Hf2Fe2Ti2Ge5 (Ibam); DFT-PBE; volume of the unit cell (44 atoms) 691.7 Å³
NbTaC2 (R-3m); PET-MAD-S 1.6 (machine-learned potential); unit cell volume (hexagonal axes) 134.6 Å³; number of formula units Z 3
Pm4TlSe3 (I4/mmm); r2SCAN+rVV10; cell volume V 435.0 Å³; number of formula units Z 2
Ge7Si2C3 (P3m1); LAK; unit cell volume 206.9 Å³; number of atoms in the cell 12
ScAl5In2N8 (P2/m); MACE-MPA-0 (machine-learned potential); unit cell volume 160.3 Å³; number of atoms in the cell 16
NiO (Cmcm); MACE-MPA-0 (machine-learned potential); unit-cell volume (8 atoms) 75.46 Å³; volume per atom 9.433 Å³
ZrGe7 (Cmcm); DFT-r2SCAN; cell volume 1377 Å³; number of formula units Z 8
AuSrP (Immm); PET-OMat-S (machine-learned potential); unit cell volume (12 atoms) 285.3 Å³
zinc-blende GaN (F-43m); GFN1-xTB (tight binding); unit cell volume (8 atoms) 103.3 Å³
AuAgCs2Se2 (P-6m2); LDA+SOC; unit-cell volume 176.8 Å³; number of formula units Z 1; volume per atom 29.47 Å³
Nb4CrSi3 (I4/mcm); DFT-PBEsol; volume of the unit cell (Z = 4) 473.3 Å³
Pb2NaKBr6 (R3); PET-OMat-S+D3(BJ) (machine-learned potential); unit cell volume (hexagonal axes) 1061 Å³; number of formula units Z 3
ScBiRu2O6 (P4/mmm); DFT-PBEsol; unit cell volume 117.1 Å³; number of formula units Z 1
NdRuSi3 (I4mm); r2SCAN+rVV10; volume of the conventional unit cell 175.2 Å³; number of formula units Z 2
VAl8 (I4/mmm); DFT-r2SCAN; unit cell volume (Z = 2) 282.1 Å³; volume per atom 15.67 Å³
BiRbO2 (R-3m); MACE-MPA-0 (machine-learned potential); unit cell volume (hexagonal axes, 12 atoms) 231.6 Å³
Gd2Si2Te (R-3m); DFT-r2SCAN; cell volume V (hexagonal axes) 355.1 Å³; number of atoms in the cell 15
FePd (Pm-3m); MACE-MPA-0 (machine-learned potential) (remark: not the ground state); cell volume V (2 atoms) 28.70 Å³; volume per atom 14.35 Å³
Sn2GaLu (P4/nmm); DFT-r2SCAN; volume of the conventional unit cell (8 atoms) 182.6 Å³; volume per atom 22.82 Å³
InGaSb2 (F-43m); DFT-PBEsol; volume of the conventional unit cell 2010 Å³; number of formula units Z 16
Mo3P (I-42m); DFT-r2SCAN; cell volume 463.5 Å³; number of formula units Z 8
Ba2MgCdGa6 (C222); DFT (LDA); volume of the conventional unit cell 444.9 Å³; number of formula units Z 2
ScMgKTe3 (P21/m); r2SCAN+rVV10; cell volume V 396.2 Å³; number of formula units Z 2
Cu2GeSe4 (I-42m); r2SCAN+rVV10; volume of the unit cell 307.3 Å³; number of formula units Z 2; volume per atom 21.95 Å³